Formula; System; Theory; Computed minimum direct band gap [eV]
cadmium iodide; two-dimensional crystal; HSE06@PBE; 3.543